compound  symmetry  method  remark  formation energy per atom [eV atom⁻¹]  measured
ordered In0.5Al0.5Cl2  Pnma, No. 62  r²SCAN+rVV10  -  -1.6  -
Nb3NaCl8  R-3m, No. 166  r2SCAN  -  -1.6  -
ReBi2O6  Aea2, No. 41  r2SCAN  -  -1.5  -
boron subphosphide (B6P)  R-3m, No. 166  HSE06  -  -0.3  formation enthalpy = -129.7 kJ/mol (298 K, from white phosphorus; uncertainty up to 25 kcal/mol; assumed Debye temperature used, vapour equilibrium)
CdAuEu  Pnma, No. 62  r2SCAN  -  -0.7  -
Nb2SiO5  P-1  r2SCAN  -  -2.7  -
zirconium silicon sulfide (ZrSiS)  P4/nmm, No. 129  vdW-DF2  -  -1.1  -
Y6SiTe3Se2  C2/m, No. 12  r²SCAN+rVV10  -  -1.7  -
ordered ZnSe0.75Te0.25  Cm, No. 8  N12  -  -0.6  -
Ca5Au2Sb  I4/mcm  r2SCAN  -  -0.8  -
Cs2Tm2USe6  C2/m  r²SCAN+rVV10  -  -1.9  -
ordered La3AsSb0.5P0.5Bi  C2/m, No. 12  MACE-MPA-0 (machine-learned potential)  -  -1.3  -
Hg3Mg2OTe4  R3m, No. 160  SCAN  doubtful: it includes the strain energy of another functional's geometry  -0.4  -
MnLuNO  P4/mmm, No. 123  HSE06  not the ground state  -1.9  -
Ni5GeP  P4/mmm, No. 123  r2SCAN  -  -0.4  -
Bi2CsCl8  Cmmm, No. 65  r²SCAN+rVV10  -  -1.3  -